DFT results

| formula | symmetry | theory | result |
|---|---|---|---|
| ordered Sn<sub>3</sub>Te<sub>0.5</sub>Se<sub>1.5</sub> | Amm2, orthorhombic | rVV10 | cell volume (20 atoms) 621.0 Å³ |
| P | R-3m | vdW-DF-cx | unit-cell volume (hexagonal axes) 563.6 Å³; number of atoms in the cell 24 |
| Ti2SiGe3 | Amm2 | DFT-r2SCAN | volume of the unit cell 186.9 Å³; number of formula units Z 2 |
| Rb<sub>2</sub>AsPSe<sub>6</sub> | Imm2, orthorhombic | DFT-HSE06 | volume of the unit cell (20 atoms) 683.5 Å³; volume per atom 34.18 Å³ |
| Mo<sub>4</sub>C<sub>3</sub> | R3m, rhombohedral | DFT-r2SCAN | unit cell volume (hexagonal axes, Z = 3) 235.3 Å³ |
| B2NP | P-6m2 | GFN1-xTB (tight binding) | conventional cell volume 51.84 Å³; number of formula units Z 1; volume per atom 12.96 Å³ |
| IrCuAl<sub>4</sub> | I422, tetragonal | DFT-PBE | volume of the unit cell 184.9 Å³; number of formula units Z 2 |
| Ag<sub>3</sub>NbS<sub>2</sub>TeSe | Cm, monoclinic | vdW-DF3-opt1 | unit cell volume (16 atoms) 442.6 Å³ |
| Mn2FeSn | F-43m | TM | unit cell volume (16 atoms) 221.8 Å³; volume per atom 13.87 Å³ |
| Y<sub>4</sub>AgAl<sub>3</sub> | Pmmm, orthorhombic | TPSS | unit cell volume (8 atoms) 186.4 Å³ |
| Sc<sub>6</sub>TeSe<sub>3</sub> | P2<sub>1</sub>/m, monoclinic | DFT-r2SCAN | conventional cell volume 447.4 Å³; number of formula units Z 2 |
| Tl<sub>2</sub>Cu<sub>3</sub>O<sub>4</sub> | C2/m, monoclinic | r2SCAN+rVV10 | cell volume (18 atoms) 274.5 Å³ |